Computed values

Zr5P2S4 [R-3m]
functional: r²SCAN+rVV10
ε′(633 nm): -8.3
imaginary part of the dielectric function at 633 nm: 24

CsCdZnCl5 [C2/c]
functional: r²SCAN+rVV10
cesium electric field gradient (V_zz): 6.58 ×10²¹ V/m²
asymmetry parameter η of the Cs EFG tensor: 0.01
unsigned quadrupole coupling constant (QCC) of Cs: 0.545 MHz
highest nuclear quadrupole resonance frequency of cesium: 0.117 MHz
cadmium electric field gradient (V_zz): -10.3 ×10²¹ V/m²
asymmetry parameter η of the Cd EFG tensor: 0.71

TlInSe2 [I4/mcm], on the lattice of TlInTe2
functional: r²SCAN
calculated bandgap energy: 1.4 eV
experiment: unstrained TlInSe2 (TlSe type, I4/mcm): smallest direct gap = 1.36 eV (single crystal, forbidden direct transition fit, optical absorption)

D022 HfGa3
functional: r²SCAN
perceptual lightness L*: 80
CIELAB a*: -3
CIE 1976 b* coordinate: -5
CIE 1976 a,b chroma: 5

SiH2Br6 [C2/c]
functional: r²SCAN+rVV10
m*_DOS (electrons): 0.91 m_0
effective conduction band density of states (300 K): 2.2e+19 cm^-3
energy separation between the two lowest conduction bands: 0.32 eV
hole effective mass m_h*: 5.4 m_0
m*_DOS,h: 8.6 m_0
valence band effective density of states N_v at 300 K: 6.3e+20 cm^-3

Hf2Se3 [P21/m]
functional: r²SCAN
bulk modulus: 61 GPa

HfPtSi [Imm2]
functional: DFT-LDA
formation energy: -1.1 eV per atom

NiRh4Zn2Sn [P4/mmm]
functional: r²SCAN
interband ε_2 at 3 eV: 13
interband ε_2 at 5 eV: 5.3

ScPt2Zn3 [P6/mmm]
functional: N12
remark: without LO-TO splitting
maximum zone-center phonon frequency (no LO-TO splitting): 296 cm^-1

LiZrRhSn [F-43m]
functional: MACE-MPA-0 (machine-learned potential)
cell volume per atom: 17 Å^3/atom

Pb2VBr6 [R-3]
functional: r²SCAN+U+rVV10
ΔE to next VB (same spin): 0.01 eV

La2InSb [Cmcm]
functional: r²SCAN+rVV10
La 5d electron count per atom (filled states): 2.0
La 4f electron count per atom (filled states): 0.1
centroid of the occupied La 4f PDOS (E_F = 0): -1.33 eV
In 5s electron count per atom (filled states): 1.1
centroid of the occupied In 5s PDOS (E_F = 0): -5.13 eV
In 5p electron count per atom (filled states): 2.3

MnCO3 [P2/c]
functional: HSE
largest unsigned sphere-projected magnetic moment among manganese sites: 4.29 Bohr magnetons
experiment: MnCO3 (calcite, R-3c): ordered moment = 5 μB (for Mn)

MgCu4Tl [F-43m]
functional: SG4
electronic DOS in a window of about ±0.2 eV centered on the Fermi energy: 0.441 states/eV per atom
Hill shear modulus: 31.48 GPa
E_VRH: 86.10 GPa
stiffness matrix element C11: 142.3 GPa
stiffness matrix element C12: 91.15 GPa
stiffness matrix element C44: 36.17 GPa

amorphous Hf0.79Si0.21O1.797N0.135
functional: r²SCAN+rVV10
remark: a learned potential made the glass; this method failed its lab check; its conductivities tend to be low
κ_AF(600 K): 0.887 W m⁻¹ K⁻¹

Li2PbVCl6 [R3]
functional: HSE
calculated smallest direct band-gap energy E_g,dir: 3.81 eV
calculated band gap with SOC: 3.12 eV

Ba4Bi2S [C2/m]
functional: GGA-PBEsol
lowest optical-branch frequency at the BZ center (negative for an imaginary mode): 39.18 cm^-1

two-layer PdS2
functional: r²SCAN+rVV10
interfacial normal stiffness: 80.6 GPa/nm
interlayer shear stiffness: 23.1 GPa/nm
vertical separation Δz from the lower layer's top atom to the upper layer's bottom atom: 2.51 Å

Sc2Pt2Ge3 [Cmcm]
functional: r²SCAN
N(E_F): 0.33 per eV per atom

Si(111) covered by TiNi3
functional: r²SCAN
interfacial energy: 0.81 J m-2

P4/nmm LaOF(100) on Im-3m Ta(110)
functional: r²SCAN+rVV10
remark: an idealized interface; this method failed its lab check
high-frequency (clamped-ion) inverse interface capacitance: -1.9 m²/F
additional equivalent oxide thickness (EOT) with clamped ions: -0.6 Å

BaCa2Ag2Sn2 [R-3m]
functional: HSE
calculated band gap with SOC: 0.00 eV

face-centered cubic platinum
functional: r²SCAN
perceptual lightness L*: 91
CIELAB a*: 0.00
CIE 1976 b* coordinate: 4
CIE 1976 a,b chroma: 4

wurtzite CdS [P63mc], P on S's site
functional: r²SCAN+rVV10 with HSE06 band edges
remark: further charges may be stable
N_unpaired (q = +3): 0.00
N_unpaired (q = 0): 1
N_unpaired (q = -1): 0.00